Calculated properties

r²SCAN gives Y$_6$ZnSi$_2$S$_{14}$ (space group P3) a C11 of 123 GPa, a C12 of 45.3 GPa, a C13 of 58.2 GPa, a C33 of 79.4 GPa, a C44 of 44.1 GPa and a C14 of 2.9 GPa. r²SCAN gives ordered CdSn$_{0.5}$Ge$_{0.5}$P$_2$ (space group I$\bar{4}$) a C11 of 102 GPa, a C12 of 52.0 GPa, a C13 of 55.0 GPa, a C33 of 95.1 GPa, a C44 of 47.2 GPa and a C66 of 45.3 GPa.